[r2SCAN meta-GGA] BaSr6Mg6 (space group Immm, no. 71): unscreened plasma energy of free electrons = 2.90 eV, least unscreened plasma energy over polarisations = 2.78 eV, lowest plasmon = 8.45 eV, plasmonic quality −ε1/ε2 at 633 nm = 1.3, sunlight absorbed by an opaque piece = 27 %, daylight through a 10 nm film = 52 %
[r²SCAN+rVV10] Ba2RuAuN (space group P4/mmm, no. 123): unscreened plasma energy of free electrons = 4.22 eV, least unscreened plasma energy over polarisations = 2.64 eV, lowest plasmon = 2.66 eV, interband onset = 0.68 eV, width of clear window above plasmon = 0.00 eV, plasmonic quality −ε1/ε2 at 633 nm = 0.29
[r2SCAN meta-GGA] La6CoIn2 (space group C2/m, no. 12): unscreened plasma energy of free electrons = 2.41 eV, least unscreened plasma energy over polarisations = 2.30 eV, lowest plasmon = 10.75 eV, plasmonic quality −ε1/ε2 at 633 nm = 0.13, sunlight absorbed by an opaque piece = 42 %, daylight through a 10 nm film = 25 %
[r2SCAN meta-GGA] LaAcNi2Sb2 (space group P-3m1, no. 164): unscreened plasma energy of free electrons = 2.27 eV, least unscreened plasma energy over polarisations = 1.31 eV, lowest plasmon = 12.71 eV, sunlight absorbed by an opaque piece = 56 %, daylight through a 10 nm film = 38 %, width of hyperbolic range = 0.11 eV
[r²SCAN+rVV10] BaTl2Sb (space group P4mm): unscreened plasma energy of free electrons = 3.01 eV, least unscreened plasma energy over polarisations = 1.24 eV, lowest plasmon = 0.74 eV, interband onset = 0.83 eV, width of clear window above plasmon = 0.10 eV, sunlight absorbed by an opaque piece = 51 %
[r2SCAN meta-GGA] CaMg2Ag4Zn (space group R-3m, no. 166): unscreened plasma energy of free electrons = 6.49 eV, least unscreened plasma energy over polarisations = 5.93 eV, lowest plasmon = 8.64 eV, plasmonic quality −ε1/ε2 at 633 nm = 1.5, sunlight absorbed by an opaque piece = 20 %, daylight through a 10 nm film = 39 %
[r2SCAN meta-GGA] BaLaRh2N2 (space group P-4m2): unscreened plasma energy of free electrons = 4.53 eV, least unscreened plasma energy over polarisations = 1.28 eV, lowest plasmon = 11.46 eV, sunlight absorbed by an opaque piece = 49 %, daylight through a 10 nm film = 37 %, width of hyperbolic range = 0.90 eV
[r2SCAN meta-GGA] MgNi6In8 (space group R-3, no. 148): unscreened plasma energy of free electrons = 4.67 eV, least unscreened plasma energy over polarisations = 4.18 eV, lowest plasmon = 12.55 eV, sunlight absorbed by an opaque piece = 45 %, daylight through a 10 nm film = 25 %, width of hyperbolic range = 0.00 eV
[r2SCAN meta-GGA] Ca8PtIn2 (space group C2/m): unscreened plasma energy of free electrons = 2.08 eV, least unscreened plasma energy over polarisations = 1.88 eV, lowest plasmon = 10.42 eV, plasmonic quality −ε1/ε2 at 633 nm = 0.48, sunlight absorbed by an opaque piece = 43 %, daylight through a 10 nm film = 38 %
[r2SCAN meta-GGA] LaMg16Al12 (space group I-43m, no. 217): unscreened plasma energy of free electrons = 3.95 eV, lowest plasmon = 13.02 eV, plasmonic quality −ε1/ε2 at 633 nm = 1.1, sunlight absorbed by an opaque piece = 21 %, daylight through a 10 nm film = 13 %, mean interband ε2 from 800 to 2500 nm = 74
[r2SCAN meta-GGA] MgPd4Pt (space group Cmmm, no. 65): unscreened plasma energy of free electrons = 4.53 eV, least unscreened plasma energy over polarisations = 4.22 eV, plasmonic quality −ε1/ε2 at 633 nm = 0.66, sunlight absorbed by an opaque piece = 29 %, daylight through a 10 nm film = 22 %, width of hyperbolic range = 0.00 eV
[r2SCAN meta-GGA] Mg5NiCu4 (space group P4/mmm, no. 123): unscreened plasma energy of free electrons = 7.45 eV, least unscreened plasma energy over polarisations = 7.15 eV, lowest plasmon = 13.73 eV, plasmonic quality −ε1/ε2 at 633 nm = 0.76, sunlight absorbed by an opaque piece = 21 %, daylight through a 10 nm film = 23 %
[r2SCAN meta-GGA] Zr3NiIr2Zn2Ga (space group Amm2, no. 38): unscreened plasma energy of free electrons = 3.38 eV, least unscreened plasma energy over polarisations = 2.55 eV, lowest plasmon = 15.45 eV, sunlight absorbed by an opaque piece = 42 %, daylight through a 10 nm film = 19 %, width of hyperbolic range = 0.00 eV
[r2SCAN meta-GGA] ScMgRh2 (space group P4/mmm, no. 123): unscreened plasma energy of free electrons = 5.63 eV, least unscreened plasma energy over polarisations = 5.44 eV, lowest plasmon = 9.44 eV, plasmonic quality −ε1/ε2 at 633 nm = 0.45, sunlight absorbed by an opaque piece = 39 %, daylight through a 10 nm film = 35 %
[r2SCAN meta-GGA] Cu3Co3S8 (space group R-3m, no. 166): unscreened plasma energy of free electrons = 2.44 eV, least unscreened plasma energy over polarisations = 2.33 eV, lowest plasmon = 21.51 eV, sunlight absorbed by an opaque piece = 55 %, daylight through a 10 nm film = 28 %, width of hyperbolic range = 0.00 eV
[r2SCAN meta-GGA] Sc2PdZn16 (space group R3m, no. 160): unscreened plasma energy of free electrons = 3.63 eV, least unscreened plasma energy over polarisations = 3.42 eV, lowest plasmon = 12.92 eV, plasmonic quality −ε1/ε2 at 633 nm = 0.03, sunlight absorbed by an opaque piece = 36 %, daylight through a 10 nm film = 21 %
[r2SCAN meta-GGA] La2In3Ga (space group Fmmm, no. 69): unscreened plasma energy of free electrons = 3.48 eV, least unscreened plasma energy over polarisations = 2.95 eV, lowest plasmon = 11.86 eV, sunlight absorbed by an opaque piece = 50 %, daylight through a 10 nm film = 31 %, width of hyperbolic range = 0.00 eV
[r2SCAN meta-GGA] SrNiIn2 (space group Cmcm, no. 63): unscreened plasma energy of free electrons = 4.24 eV, least unscreened plasma energy over polarisations = 3.13 eV, lowest plasmon = 10.93 eV, plasmonic quality −ε1/ε2 at 633 nm = 0.66, sunlight absorbed by an opaque piece = 37 %, daylight through a 10 nm film = 35 %
[r2SCAN meta-GGA] SrCu2In2 (space group C2/m, no. 12): unscreened plasma energy of free electrons = 5.34 eV, least unscreened plasma energy over polarisations = 4.71 eV, lowest plasmon = 10.86 eV, plasmonic quality −ε1/ε2 at 633 nm = 0.59, sunlight absorbed by an opaque piece = 36 %, daylight through a 10 nm film = 39 %
[r2SCAN meta-GGA] SrAl3 (space group Pmmn, no. 59): unscreened plasma energy of free electrons = 4.68 eV, least unscreened plasma energy over polarisations = 1.92 eV, lowest plasmon = 12.51 eV, plasmonic quality −ε1/ε2 at 633 nm = 0.09, sunlight absorbed by an opaque piece = 36 %, daylight through a 10 nm film = 18 %
[r2SCAN meta-GGA] YRu4Si2 (space group P42/mnm): unscreened plasma energy of free electrons = 2.89 eV, lowest plasmon = 19.71 eV, sunlight absorbed by an opaque piece = 40 %, daylight through a 10 nm film = 14 %, width of hyperbolic range = 0.00 eV, mean interband ε2 from 800 to 2500 nm = 41
[r2SCAN meta-GGA] LaPd3Rh4O12 (space group Im-3, no. 204): unscreened plasma energy of free electrons = 1.05 eV, lowest plasmon = 22.86 eV, sunlight absorbed by an opaque piece = 65 %, daylight through a 10 nm film = 41 %, mean interband ε2 from 800 to 2500 nm = 8.8
[r2SCAN meta-GGA] Mg4PdPt2Au (space group R-3m, no. 166): unscreened plasma energy of free electrons = 7.30 eV, least unscreened plasma energy over polarisations = 7.14 eV, lowest plasmon = 14.76 eV, plasmonic quality −ε1/ε2 at 633 nm = 1.0, sunlight absorbed by an opaque piece = 21 %, daylight through a 10 nm film = 30 %
[r2SCAN meta-GGA] PdPtZnGa (space group F-43m, no. 216): unscreened plasma energy of free electrons = 7.94 eV, lowest plasmon = 14.19 eV, plasmonic quality −ε1/ε2 at 633 nm = 1.4, sunlight absorbed by an opaque piece = 27 %, daylight through a 10 nm film = 54 %, mean interband ε2 from 800 to 2500 nm = 10